| crystal | symmetry | case | experiment | method | remark | result |
|---|---|---|---|---|---|---|
| Ag₃Br₇Re | Cm | - | - | r2SCAN+rVV10 | - | conduction-band density-of-states effective mass 3.1 m_e; 300 K effective density of conduction-band states N_C 1.4e+20 cm^-3; gap to the next-higher conduction band in the same spin channel 0.05 eV; effective mass of a hole (m*_h) 3.6 m_e; m*_DOS,h 5.0 m_e; N_v at 300 K 2.8e+20 cm^-3 |
| Ni₂TcU | P4/mmm | - | - | r²SCAN | - | average partial charge on uranium by Bader partitioning 0.99 e; average partial charge on technetium by Bader partitioning -0.27 e; average partial charge on nickel by Bader partitioning -0.36 e |
| AgCl₆K₂V | I4/m | - | - | r2SCAN+U+rVV10 | - | in-plane (ab) electron effective mass 17 m_e |
| La2Rh4AgSb3 | P-4m2 | - | - | r²SCAN | - | unscreened free-electron (Drude) plasma energy 3.03 eV; smallest principal Drude plasma energy ħω_p 2.39 eV; first (lowest) plasmon energy 13.51 eV; opaque-surface solar absorptance α_sol 48 %; visible light transmission (VLT) through a 10 nm film 27 %; width of the energy range where the principal components of Re ε differ in sign 0.00 eV |
| Co₂O₁₂RuSr₆ | C2/m | - | - | r2SCAN+U | - | magnitude of the Ru quadrupole coupling constant 30.6 MHz; frequency of the uppermost Ru NQR line 9.16 MHz |
| PbSnTe₂ | P1 | - | - | r2SCAN+rVV10 | doubtful: it includes the strain energy of another functional's geometry | energy relative to the ordered Amm2 structure 0.258 meV atom⁻¹ |
| CoNiPdPt | I-4m2 | - | - | r2SCAN+SOC | - | spin-only magnetisation 0.85 T |
| NSc₂ | P6₃mc | - | - | r²SCAN | - | average QTAIM atomic volume of Sc 14.9 Å^3; average QTAIM atomic volume of N 15.1 Å^3 |
| half-Heusler RhSnTa | - | under biaxial strain of +4.5% in the (001) plane | - | r²SCAN | - | atomic volume 20 Å³ per atom |
| Pd₂Pt₅Zn | I4/mmm | - | - | r²SCAN | - | heat of formation -0.2 eV per atom |
| O₃PdSr | C222₁ | - | - | r2SCAN shifted to the HSE06 gap | - | refractive index along the a axis at 589 nm 2.74; RI at 589 nm (along b) 2.81; RI at 589 nm (along c) 3.03 |
| CoGa₄La | Cmcm | - | - | r²SCAN | - | ε″ (interband, 3 eV) 16; ε″ (interband, 5 eV) 8.6 |
| AuPd₆W | P4/mmm | - | - | r²SCAN | - | width of the energy range where the principal components of Re ε differ in sign 0.00 eV; average interband ε₂ between 800 and 2500 nm 53 |
| ordered Mg₀.₆₂₅Hg₀.₃₇₅ | Cmmm | - | Mg0.625Hg0.375 (hP16 (Mn5Si3 type), P63/mcm): band gap 0 eV (a metal, no gap) | HSE06 | - | calculated energy gap 0.0 eV |
| Ir(001) on TiO2-ended BaTiO3(001) (cubic perovskite structure) | - | - | - | r2SCAN+rVV10 with HSE06 band edges | - | Schottky barrier height for electrons 0.39 eV |
| ordered Hf₀.₅Zr₀.₅SnO₃ | P2₁/c | - | - | r2SCAN+rVV10 | - | calculated energy gap 0.2 eV |